Calculated properties

We ran r²SCAN+rVV10 with HSE06 band edges on the tetragonal niobium arsenide (001)/cubic ruthenium monosilicide (100) interface (remark: this method failed a lab check: a barrier's change between two metals on one substrate) and found that its electron barrier height is 0.429 eV.
We ran r²SCAN on Pd₂SnSe₃ (P-3m1) and found that its Pd–Se nearest-neighbor distance is 2.50 angstrom and its Pd–Sn nearest-neighbor distance is 2.85 angstrom.
When Y₂Ni₄Ge₃Sb (P-4m2) is calculated with r²SCAN, the CIELAB lightness L* is 72, the CIE a* is 0.00, the CIELAB b* is 3 and the CIELAB chroma C* is 3.
We ran r²SCAN on YIr₂AlB (Cmcm) and found that its ε″ (interband, 3 eV) is 12 and its ε″ (interband, 5 eV) is 7.6.
We ran HSE06 + spin-orbit coupling on holes in MoO₂Br₂ (Cc) and found that its maximum S²σ/τ at 300 K for abs(S) ≥ 100 μV/K is 11 ×10¹⁰ W/(m K² s).
We ran r²SCAN on MnPd₄ (P-1) and found that its heat of formation is -0.31 eV/atom.
We ran r²SCAN on BiRh₃O₆ (Cmmm) (at T = 600 K) and found that its phonon frequency at 50% of cumulative κ_lat (grain size 100 nm) is 116 1/cm and its phonon frequency at 90% of cumulative κ_lat (grain size 100 nm) is 288 1/cm.
We ran vdW-DF-cx on CsSmCdSe₃ (Cmcm) and found that its heat of formation is -1.39 eV/atom.
We ran r²SCAN with HSE06 band edges on an interstitial Cu atom in CaCN₂ (R-3m) (remark: further charges may be stable) and found that its E_ZPL (hole capture, initial charge -1) is 3.31 eV, its relaxation energy for hole capture in charge state -1 is 1.01 eV, its average phonon energy for hole capture in charge state -1 is 90 meV, its HR factor S, lower limit (h⁺ capture, charge state -1) is 11.3, its classical hole capture barrier (q = -1) is 1.29 eV and its E_em (radiative h⁺ capture, initial charge -1) is 2.29 eV.
We ran r²SCAN on Ag5Ga3 (P-4m2) and found that its heat of formation is 0.04 eV/atom.
We ran r²SCAN on Ag₃AsSe₃ (R3c) (remark: has imaginary modes; without LO-TO splitting) and found that its highest phonon wavenumber at q = 0 (without LO–TO splitting) is 248 1/cm.
When FeNiPd₄ (C2/m) is calculated with r²SCAN, the total magnetic moment per atom is 0.91 Bohr magnetons per atom.
When BaAuGa (P-6m2) is calculated with r²SCAN, the ρλ product along the least favorable axis is 56.2 ×10⁻¹⁶ Ω m².
We ran PBEsol on the (10-10) facet of Ca₂Pd₆As₃ (P-62m) (t_film = 18.9 Å) and found that its γ_surf is 0.95 J m-2.
We ran r²SCAN+rVV10 on NbO₂Cl (Pnma) and found that its V/N is 15.9 A^3/atom.
When Rb₃Cr₂Br₉ (P6₃/mmc) is calculated with r²SCAN+U+rVV10, the principal component of the electric field gradient at the chromium site is -0.115 ×10²¹ V/m², the Cr-site field-gradient asymmetry parameter is 0.19, the magnitude of C_Q(Cr) is 0.418 MHz and the highest NQR transition frequency for Cr is 0.210 MHz.